Simulation summary

Compound  Symmetry  Functional  Remark  Magnetic moment per formula unit [μB]
CrTiCoSi  F4̄3m  GGA-PBEsol  another spin order may be lower  0.99
Mn3Ta2O8  I41/a  r2SCAN+U  -  0.00
Na₂Sr₂NI₃  R3̄m  r²SCAN  -  0.00
Ca₂MgS₃  P3̄m1  HSE06  -  0.00
KRu₂As₂  I4/mmm  r2SCAN+rVV10  -  0.00
Ba₂IrH  P3m1  r²SCAN  -  0.00
CrTiNbN₃  I4mm  HSE06  not the ground state  2.62
VTeF  Cmmm  r2SCAN+rVV10  -  0.00
Sn6SiO8  F-43m  r2SCAN+rVV10  -  0.00
Sc₃VN₄  Cmmm  AM05  other calculations of this phase find no net moment  0.77
Co3Al  Fm-3m  rev-vdW-DF2  -  3.81
KLaFeO3Br  P4/nmm  r2SCAN+U+rVV10  -  0.00
MgHf2  I4/mmm  r²SCAN  -  0.00
NaFe2O4  P-1  r²SCAN  -  0.00
Ba2Mg3O5  Pmmn  r2SCAN+rVV10  -  0.00
NaFeAs₂O₇  C2  r2SCAN+U  -  0.00